First-principles data

Q: What does r2SCAN give for Ga2 Y1 (P6/mmm)?
A: The vibrational entropy (50 K) is 13.2 J/(mol K), the vibrational entropy (100 K) is 40.8 J/(mol K), the vibrational entropy (200 K) is 82.5 J/(mol K), the vibrational entropy (298 K) is 110.4 J/(mol K), the vibrational entropy (600 K) is 161.1 J/(mol K) and the vibrational entropy (1000 K) is 199.2 J/(mol K).